Calculated properties

- Tl$_3$BiPu$_2$Se$_6$ in C2/m, No. 12: r2SCAN+rVV10 energy above the convex hull 2 meV per atom, cohesive energy E$_c$ 3.86 eV/atom, calculated density 8.28 g/cm3, SOC-corrected formation energy -1.021 eV/atom
- IrCu2 in C2/m: DFT-r2SCAN intraband plasma frequency 4.91 eV, √⟨v_F²⟩ 4.74 ×10⁵ m/s, λ × ρ$_0$ 10.4 ×10⁻¹⁶ Ω m², ħω_p,min 3.46 eV, ω$_p$,max 5.82 eV, product of resistivity and electron mean free path along the most favourable axis 7.52 ×10⁻¹⁶ Ω m²
- Pu$_2$HBr$_3$ in C2/m, No. 12: r2SCAN+U magnetization 0.83 T, spin polarization at the Fermi level 100 %
- AgGa2Se4 in P-42m: r2SCAN+rVV10 V$_{zz}$(Ag) -4.16 ×10²¹ V/m², EFG asymmetry parameter η at the Ag site 0.00, V$_{zz}$(Ga) 1.76 ×10²¹ V/m², EFG asymmetry parameter η at the Ga site 0.05, modulus of the gallium nuclear quadrupole coupling e²Qq/h 7.26 MHz, highest ν$_{NQR}$(Ga) 3.63 MHz
- CsCl-type RbI: RPA@r2SCAN relative energy (rocksalt phase = 0) 18.05 meV per atom
- Ta$_2$CrWN$_2$ in P4mm, No. 99: DFT-PBEsol atomic volume 11.5 Å³ per atom
- ScRu contact on Si(110): r2SCAN with HSE06 band edges (remark: this method failed its lab check) E$_c$ − E$_F$ at the interface 0.25 eV, E$_F$ − E$_v$ at the interface 0.87 eV
- MgS(100) [Fm-3m] grown on Si(110) [Fd-3m], lattice match 4: r2SCAN+rVV10 ideal work of separation (W$_{sep}$) 0.623 J/m^2, shortest nearest-neighbour distance across the interface 2.29 Å, potential step due to the interface dipole -2.48 eV
- CrCoNi$_2$ in P4/mmm, No. 123: DFT-PBEsol (remark: doubtful) longitudinal sound velocity v$_l$ (polycrystalline) 6.709 km/s, polycrystalline transverse sound velocity 3.822 km/s, Debye temperature from elastic constants 576.9 K
- Zr5Ru6In in Immm: DFT-r2SCAN D(E$_F$) 0.20 per eV per atom
- Hf₃AuN in Cmcm: DFT-r2SCAN occupation n_5d per Hf atom 2.9, E$_F$-referenced center of mass of the occupied Hf 5d partial DOS -2.63 eV, occupation n_5d per Au atom 9.4, E$_F$-referenced center of mass of the occupied Au 5d partial DOS -5.68 eV, occupation n_2p per N atom 4.1, E$_F$-referenced center of mass of the occupied N 2p partial DOS -5.40 eV
- HgPbF$_6$ in R-3, No. 148, at the lattice parameters of HgRhF$_6$: G0W0+BSE electron–hole binding energy of the lowest direct excitonic state 0.759 eV, RI at 589 nm (incl. excitons) 1.702
- ZnAl$_3$GeN$_5$ in P2$_1$, No. 4: DFT-r2SCAN electronic part of the relative permittivity (ε$_{el}$) 4.68, minimum optical phonon frequency at q = 0 60 cm^-1, highest zone-centre vibrational frequency including the LO shift 900 cm^-1, mean polar phonon frequency 598 cm^-1
- Ce$_2$O(CN$_2$)$_2$ in C2/c, No. 15: DFT-r2SCAN total magnetic moment per atom 0.22 μ_B/atom
- a-Ge–Se (28 at.% Ge and 72 at.% Se): r2SCAN with HSE06's shift (remark: a learned potential made the glass; this method failed a lab check: Tauc gap, between like materials) theoretical optical band gap (Tauc) 1.763 eV
- Ba$_2$NCl in R-3m, No. 166: r2SCAN+rVV10 n-type DOS effective mass 1.3 m₀, effective density of states in the conduction band at 300 K 3.8e+19 cm^-3, energy difference between the first and second conduction bands 2.55 eV, hole effective mass 2.1 m₀, m$_h$* (DOS) 5.4 m₀, N$_v$ at 300 K 3.1e+20 cm^-3
- Mo$_2$PtNi in Pmmm, No. 47: DFT-PBEsol minimum optical phonon frequency ω$_{min}$ at the Γ point (imaginary modes negative) 125.4 cm^-1, electron-phonon coupling strength λ 0.435, 300 K electron mean free path 6.829 nm
- LaTi2N2 in Immm, (001) surface: DFT-r2SCAN work function 1.93 eV
- Ba$_{13}$Sn$_8$Si$_6$As$_{22}$ in I-42m, No. 121, Sn monovacancy (VSn), growth conditions giving the lowest defect formation energy: r2SCAN+rVV10 with HSE06 band edges E$_f$(q = +2, E$_F$ = E$_{VBM}$) 0.82 eV, E$_f$(q = +1, E$_F$ = E$_{VBM}$) 1.02 eV, E$_f$(q = 0, E$_F$ = E$_{VBM}$) 1.28 eV, E$_f$(q = -1, E$_F$ = E$_{VBM}$) 2.20 eV, E$_f$(q = -2, E$_F$ = E$_{VBM}$) 2.61 eV
- Sc$_3$Ir$_4$Sn in R-3m, No. 166: DFT-r2SCAN Sc–Ir nearest-neighbor distance 2.76 Å, Ir–Sn nearest-neighbor distance 2.80 Å
- Hf$_2$Ni$_6$Pt in C2/m, No. 12: DFT-r2SCAN ρλ along the worst axis 15.1 ×10⁻¹⁶ Ω m²
- HoIr2Si2 in P4/nmm: DFT-r2SCAN bare Drude plasma energy 4.16 eV, smallest principal Drude plasma energy ħω_p 2.36 eV, lowest bulk plasmon energy 20.40 eV, plasmonic FOM (−Re ε/Im ε) at 633 nm 0.05, solar absorptance α$_s$ (opaque) 45 %, fraction of daylight transmitted by a 10-nm-thick film 30 %
- NiAu$_5$ in C2/m, No. 12: DFT-r2SCAN slope of ln(magnetic moment) vs. ln(volume) 3.19
- LaGd$_2$Mg$_3$Ir$_3$ in Amm2, No. 38, 193Ir Mössbauer spectroscopy: DFT-r2SCAN average Mössbauer isomer shift (IS) referenced to iridium metal 2.14 mm/s
- MgIn$_2$ (10-10) surface in P-62m, No. 189, 19.4 Å slab: DFT-PBEsol theoretical band gap 0.00 eV
- Sr$_2$Cu$_2$S$_3$ in C2/m, No. 12: r2SCAN + spin-orbit coupling (remark: The undoped crystal's own electrons and holes change the coefficient by 10 μV/K or more up to 10¹⁸ per cm³ at 900 K, and the second set's often at heavier doping and lower temperature too. Those values hang on the gap, and on giving electrons and holes the same relaxation time. r2SCAN usually makes a gap too narrow. HSE06 gives these bands a gap of 1.84 eV) equilibrium electron-hole pair density of the undoped crystal at 600 K 6.1e+15 cm^-3, equilibrium electron-hole pair density of the undoped crystal at 900 K 3.4e+17 cm^-3
- CuHg2BS4 in I-4: time-dependent r2SCAN TDDFT principal electron energy-loss peak position 19.9 eV
- Ba$_5$Sb$_2$OS in P4/mmm, No. 123: DFT-PBEsol bulk modulus K 39 GPa
- Pd2RuF8 in C2/m: DFT-r2SCAN maximum local spin magnetic moment μ$_{spin}$ within a sphere 1.32 Bohr magnetons
- Ag$_2$CuSn (100) surface in Pmmn, No. 59, 4.6 Å slab: DFT-r2SCAN specific surface energy 0.75 J/m^2
- MnCo2Pb in Fm-3m, on the lattice of MnCo2Sn: PBEsol+DMFT largest persistent d-electron local moment in the paramagnet 3.558 Bohr magnetons, largest instantaneous d-shell magnetic moment 3.704 Bohr magnetons
- C$_8$H$_5$LiO$_4$ in P2$_1$/c, No. 14: r2SCAN+rVV10 energy separation between the two highest valence bands 0.00 eV